First-principles data

InGd (space group #123)
functional: DFT-r2SCAN
spectral reflectance R(λ) at 450 nm: 51 %
spectral reflectance R(λ) at 550 nm: 52 %
spectral reflectance R(λ) at 633 nm: 51 %
spectral reflectance R(λ) at 650 nm: 50 %

L12 Rh₃Zr
functional: DFT-r2SCAN
spectral reflectance R(λ) at 450 nm: 55 %
spectral reflectance R(λ) at 550 nm: 44 %
spectral reflectance R(λ) at 633 nm: 65 %
spectral reflectance R(λ) at 650 nm: 67 %

Sn₄GaMg₃Sr₂ (space group #115)
functional: DFT-r2SCAN
spectral reflectance R(λ) at 450 nm: 60 %
spectral reflectance R(λ) at 550 nm: 49 %
spectral reflectance R(λ) at 633 nm: 52 %
spectral reflectance R(λ) at 650 nm: 52 %

SnGa₃In₃ (space group #176)
functional: DFT-r2SCAN
spectral reflectance R(λ) at 450 nm: 92 %
spectral reflectance R(λ) at 550 nm: 91 %
spectral reflectance R(λ) at 633 nm: 91 %
spectral reflectance R(λ) at 650 nm: 91 %